Within optB86b-vdW, TaIr5 in C2/m is found to have a density of states within about 0.2 eV of the Fermi level of 0.873 states/eV per atom. CaMgGa3 in I-4m2 was studied in LDA, where its density of states within about 0.2 eV of the Fermi level equals 0.247 states/eV per atom. The (11-20) surface of Ti2PtCuAl2 in P-6m2 (8.7 Å film) was studied in WC, where its density of states within about 0.2 eV of the Fermi level equals 0.972 states/eV per atom. Within PBEsol, TiW2Co in Imm2 is found to have a density of states within about 0.2 eV of the Fermi level of 1.010 states/eV per atom, a mean Fermi velocity of 2.759 10⁵ m/s, a spin polarisation near the Fermi level of -6.56 %, a shear modulus (Hill average) of 75.32 GPa, a Young's modulus (Hill average) of 203.7 GPa and a largest spin moment on one atom of 1.063 μB. Within LDA, Ba4AsS3 in Pm-3m (+3.6% isotropic strain within the (111) plane) is found to have a density of states within about 0.2 eV of the Fermi level of 0.567 states/eV per atom. Within r2SCAN, the (0001) surface of PtPd3Bi8 in R-3 (7.8 Å film) (remark: doubtful) is found to have a density of states within about 0.2 eV of the Fermi level of 0.412 states/eV per atom. Within PBEsol, ScNi4Au in F-43m (under uniaxial strain of +1.2% in the [111] direction) is found to have a density of states within about 0.2 eV of the Fermi level of 1.070 states/eV per atom, an energy relative to the unstrained cell of 1.384 meV/atom and a uniaxial stress, positive in tension of 2.893 GPa. BaMg2Ge2 in I4/mmm was studied in r2SCAN+SOC, where its density of states within about 0.2 eV of the Fermi level equals 0.230 states/eV per atom. Within MS-PBEl, Zr3Ta3Ir2 in Pmm2 is found to have a density of states within about 0.2 eV of the Fermi level of 0.754 states/eV per atom. BaMgZn2 in R3m was studied in r2SCAN+SOC, where its density of states within about 0.2 eV of the Fermi level equals 0.696 states/eV per atom and its mean Fermi velocity equals 4.121 10⁵ m/s. Within HSE06, HfTa2W3 in Cmm2 (in the unit cell of TiTa2W3) is found to have a density of states within about 0.2 eV of the Fermi level of 0.700 states/eV per atom. Sr2Cu3O5 in Cmmm was studied in PBEsol+U, where its density of states within about 0.2 eV of the Fermi level equals 0.308 states/eV per atom. SrAgGa3 in I4mm was studied in r2SCAN, where its density of states within about 0.2 eV of the Fermi level equals 0.324 states/eV per atom, its Drude plasma energy (mean over directions) equals 6.078 eV, its Drude plasma energy (in the basal plane) equals 6.356 eV, its Drude plasma energy (along c) equals 5.481 eV, its resistivity times mean free path, ρλ (mean over directions) equals 12.89 10⁻¹⁶ Ω m² and its resistivity times mean free path, ρλ (in the basal plane) equals 11.67 10⁻¹⁶ Ω m². Within r2SCAN, Ru2AgCu3 in Amm2 (+3% uniaxial strain along [001]) is found to have a density of states within about 0.2 eV of the Fermi level of 1.049 states/eV per atom, an energy relative to the unstrained cell of 4.668 meV/atom and a uniaxial stress, positive in tension of 3.428 GPa. a (110)-oriented Mn4Fe2PtNi3 surface in P4mm (t_film = 4.0 Å) was studied in WC, where its density of states within about 0.2 eV of the Fermi level equals 0.741 states/eV per atom, its spin polarisation near the Fermi level equals -19.23 % and its largest spin moment on one atom equals 4.148 μB. β-tungsten monoboride (+1.2% isotropic strain within the (001) plane) was studied in HSE03, where its density of states within about 0.2 eV of the Fermi level equals 0.353 states/eV per atom, its mean Fermi velocity equals 7.442 10⁵ m/s, its energy relative to the unstrained cell equals 6.197 meV/atom and its mean in-plane stress, positive in tension equals 7.812 GPa.